Calculated properties

ordered FeSe0.5S1.5 in #6 (at 300 K) was studied in r2SCAN, where its frequency below which heat is carried in 100 nm grains (50%) equals 155 cm-1 and its frequency below which heat is carried in 100 nm grains (90%) equals 272 cm-1.
BaLaPd2As2 in P-3m1 was studied in r2SCAN, where its nearest neighbours (Pd–As) equals 2.53 Å, its nearest neighbours (La–As) equals 3.23 Å and its nearest neighbours (Ba–Pd) equals 3.46 Å.
Within r2SCAN, LaMgZnAl in F-43m is found to have a nearest neighbours (La–Al) of 3.09 Å, a nearest neighbours (La–Zn) of 3.09 Å and a nearest neighbours (Mg–Zn) of 3.09 Å.
Within r2SCAN shifted to the HSE06 gap, RuNiTi2Sb2 in #122 is found to have a refractive index at long wavelengths of 4.32, an electronic permittivity of 18.6, a refractive index at 589 nm of 5.72, a birefringence at long wavelengths of 0.024, a birefringence at 589 nm of 0.169 and an onset of direct absorption at 1 per μm of 1.24 eV.
Within r2SCAN with hybrid band edges, amorphous Si0.9Al0.1O0.43N1.01 on GaN (remark: a learned potential made the glass; this method failed a lab check: barrier for electrons) is found to have an electron barrier of 2.451 eV.
PtRh in #141 was studied in r2SCAN, where its colour CIELAB (L*) equals 92, its colour CIELAB (a*) equals 0.00, its colour CIELAB (b*) equals 3 and its colour CIELAB (C*) equals 3.
Within PBEsol, AgCuLaGe2 in #119 is found to have a formation energy of -0.5 eV/atom.
Al7As5Sb2 in #119 was studied in GFN1-xTB (tight binding), where its lowest optical phonon at the zone centre (negative if imaginary) equals -43.88 cm⁻¹.
Pb substituting for In (site 1 of 5) in Cu11In9 in P2/m (1 in 18) was studied in r2SCAN, where its density of states within about 0.4 eV of the Fermi level equals 0.244 states/eV per atom.
SnAgCuSrSSe3 in #1 was studied in PBEsol, where its bulk modulus equals 39 GPa.
Within optB88-vdW, C7H5P in #7 (on the lattice of C7H5As) is found to have a computed band gap of 3.0 eV.
Al migration by the vacancy mechanism in GaAl3P4 in P-43m (charge: 3, path: the easiest) was studied in HSE06 on a learned potential's paths, where its migration barrier equals 1.81 eV.
Within r2SCAN+rVV10, monoclinic Pd5B2(100) deposited on orthorhombic tin tungstate (010) is found to have a shortest distance across of 2.31 Å and an interface dipole of 0.58 eV.
Rb4CePu3S8 in R-3m was studied in r2SCAN+rVV10, where its other spins edge below the valence band top equals 2.18 eV and its other spins edge above the conduction band bottom equals 0.77 eV.
La on Ba's site in Ba2Sc2(B2O5)(BO3)2 in C2/c was studied in r2SCAN with HSE06 band edges (remark: further charges may be stable), where its unpaired electrons (charge +1) equals 0.00 and its unpaired electrons (charge 0) equals 1.
Nb3Ni in Pm-3n was studied in HISS, where its Poisson's ratio (Hill average) equals 0.302, its longitudinal speed of sound in a polycrystal equals 6.149 km/s, its transverse speed of sound in a polycrystal equals 3.272 km/s and its elastic Debye temperature equals 431.2 K.
Ge2VO6 in #136 was studied in r2SCAN+U, where its largest atomic moment equals 0.82 μB, its magnetisation equals 0.00 T and its lead of parallel spins over the best other order equals -8 meV per magnetic atom.
Experimentally, IrO2 (P42/mnm) has a formation enthalpy of -0.8385 eV/atom (298.15 K). rutile iridium oxide was studied in MACE-MPA-0 (machine-learned potential), where its formation energy equals -0.9 eV/atom.
Within r2SCAN, the 121Sb Mössbauer spectrum of Ca2Au3Sb in Pmm2 is found to have an isomer shift against InSb (Sb) of 0.08 mm/s, a quadrupole coupling (Sb) of 6.12 mm/s, a field gradient Vzz (Sb) of -13.9 ×10²¹ V/m² and a field gradient's asymmetry (Sb) of 0.93.
yttrium oxycyanamide in #164 was studied in GW (G₀W₀@r2SCAN), where its computed least direct gap equals 5.95 eV, its quasiparticle weight at valence top equals 0.79, its quasiparticle weight at conduction bottom equals 0.85, its computed band gap with spin-orbit coupling equals 5.92 eV and its computed least direct gap with spin-orbit coupling equals 5.94 eV.
Within r2SCAN, ScBiBa2O6(311) surface in #225 (terminated by a half layer of Bi over BaO3) is found to have an outer atoms move out from slab middle (Bi) of 0.02 Å.
IrNiLaO6 in #149 was studied in r2SCAN+U, where its mean Bader charge (La) equals 2.29 e, its mean Bader charge (Ni) equals 1.49 e, its mean Bader charge (Ir) equals 2.29 e and its mean Bader charge (O) equals -1.01 e.
A S vacancy defect in ThSrRb2S4 in #10 (site 2m at 0.26 0 0.7) was studied in r2SCAN+rVV10 with HSE06 band edges (remark: further charges may be stable), where its zero phonon line (hole capture at charge +1) equals 1.85 eV, its relaxation energy (hole capture at charge +1) equals 0.72 eV, its mean phonon energy (hole capture at charge +1) equals 23 meV, its lower bound on the Huang Rhys factor (hole capture at charge +1) equals 31.9, its classical barrier to nonradiative capture (hole capture at charge +1) equals 0.45 eV and its emission peak if radiative (hole capture at charge +1) equals 1.13 eV.
PuCa2KO6 in #146 was studied in r2SCAN+U, where its mean Bader charge (K) equals 0.84 e, its mean Bader charge (Ca) equals 1.61 e, its mean Bader charge (Pu) equals 2.72 e and its mean Bader charge (O) equals -1.13 e.